Simulation summary

| formula | symmetry | case | theory | remark | defect formation enthalpy ΔH_f [eV] |
|---|---|---|---|---|---|
| Ga₃BNP₃ | Amm2, #38 | neutral P vacancy defect (next to 2 B), 32-atom supercell, referenced to the pure elements | DFT-PBEsol | - | 3.62 |
| PbSnSeTe | P2/m, #10 | neutral Te-on-Sn antisite defect, 32-atom supercell, referenced to the pure elements | DFT-PBEsol | doubtful | 1.28 |
| InGa₃Al₂N₆ | P2, #3 | neutral In-on-Ga antisite defect (site 1 of 2), 24-atom supercell, referenced to the pure elements | SevenNet-0 (machine-learned potential) | - | 1.66 |
| In8P5As2Sb | Amm2 | neutral Sb-on-In antisite (site 2 of 4), 32-atom cell, from the pure elements | hybrid DFT (HSE06) | doubtful: it includes the strain energy of another functional's geometry | 2.35 |
| CsNiF₃ | R3m, #160 | neutral Ni vacancy defect (site 2 of 2), 30-atom supercell, referenced to the pure elements | DFT-PBEsol | - | 1.90 |
| RaPdO₃ | P6₃mc, #186 | neutral O vacancy defect, 30-atom supercell, referenced to the pure elements | hybrid DFT (HSE06) | doubtful: it includes the strain energy of another functional's geometry | 1.95 |
| Ga₂Al₂P₃As | P1, #1 | neutral P-on-As antisite defect (next to 2 Al and 2 Ga), 32-atom supercell, referenced to the pure elements | LAK | doubtful: it includes the strain energy of another functional's geometry | -0.40 |
| Ga3AlP3Sb | Pmm2 | neutral Ga-on-Sb antisite, 32-atom cell, from the pure elements | optPBE-vdW | doubtful: it includes the strain energy of another functional's geometry | 0.33 |